{"compound": "ordered Mg0.75Cd0.25Se", "space_group": "P-43m", "method": "r²SCAN+rVV10 and r²SCAN", "remark": "signs depend on the cell's orientation", "e14 coefficient [C m⁻²]": 0.24}
{"compound": "ZnIn2Se3S", "space_group": "P1", "method": "r²SCAN+rVV10 and r²SCAN", "remark": "signs depend on the cell's orientation", "e11 coefficient [C m⁻²]": 0.01, "e12 coefficient [C m⁻²]": 0.01, "e13 coefficient [C m⁻²]": 0.01, "e14 coefficient [C m⁻²]": 0.19, "e15 coefficient [C m⁻²]": 0.04, "e16 coefficient [C m⁻²]": 0.01}
{"compound": "Au3NbTe2Se2", "space_group": "Cmm2", "method": "r²SCAN+rVV10 and r²SCAN", "remark": "signs depend on the cell's orientation", "e15 coefficient [C m⁻²]": -0.13, "e24 coefficient [C m⁻²]": 0.19, "e31 coefficient [C m⁻²]": -0.10, "e32 coefficient [C m⁻²]": 0.13, "e33 coefficient [C m⁻²]": 0.02}
{"compound": "MgCdZn2O4", "space_group": "I-42m", "method": "r2SCAN", "remark": "signs depend on the cell's orientation", "e14 coefficient [C m⁻²]": 0.87, "e36 coefficient [C m⁻²]": 0.83}
{"compound": "GeMoO4", "space_group": "I4_1md", "method": "r²SCAN+U and HSE06", "remark": "signs depend on the cell's orientation", "e15 coefficient [C m⁻²]": 0.24, "e31 coefficient [C m⁻²]": 0.06, "e33 coefficient [C m⁻²]": -0.23}
{"compound": "InNb3(PO4)6", "space_group": "R3", "method": "r2SCAN", "remark": "signs depend on the cell's orientation", "e11 coefficient [C m⁻²]": 0.04, "e14 coefficient [C m⁻²]": -0.07, "e15 coefficient [C m⁻²]": 0.08, "e22 coefficient [C m⁻²]": 0.07, "e31 coefficient [C m⁻²]": 0.19, "e33 coefficient [C m⁻²]": 0.03}
{"compound": "BaZrGe2O7", "space_group": "C2", "method": "r2SCAN", "remark": "signs depend on the cell's orientation", "e34 coefficient [C m⁻²]": -0.16, "e36 coefficient [C m⁻²]": -0.28}
{"compound": "soluble anhydrite (CaSO4)", "space_group": "P6_422", "method": "r2SCAN", "remark": "signs depend on the cell's orientation", "e14 coefficient [C m⁻²]": 0.03}
{"compound": "V2Te2O9", "space_group": "Fdd2", "method": "r2SCAN", "remark": "signs depend on the cell's orientation", "e15 coefficient [C m⁻²]": -0.28, "e24 coefficient [C m⁻²]": 0.33, "e31 coefficient [C m⁻²]": -0.41, "e32 coefficient [C m⁻²]": -0.49, "e33 coefficient [C m⁻²]": -1.79}
{"compound": "yttrium zirconium oxide (YZr4O9)", "space_group": "P1", "method": "r²SCAN and PBEsol+U", "remark": "signs depend on the cell's orientation", "e11 coefficient [C m⁻²]": 0.35, "e12 coefficient [C m⁻²]": 1.29, "e13 coefficient [C m⁻²]": -0.36, "e14 coefficient [C m⁻²]": -0.30, "e15 coefficient [C m⁻²]": -0.46, "e16 coefficient [C m⁻²]": 0.06}
{"compound": "Cd2OS", "space_group": "I-42d", "method": "r2SCAN", "remark": "signs depend on the cell's orientation", "e14 coefficient [C m⁻²]": -0.59, "e36 coefficient [C m⁻²]": -0.55}
{"compound": "TlBiP2S6", "space_group": "P2_1", "method": "r2SCAN", "remark": "signs depend on the cell's orientation", "e34 coefficient [C m⁻²]": 0.02, "e36 coefficient [C m⁻²]": 0.15}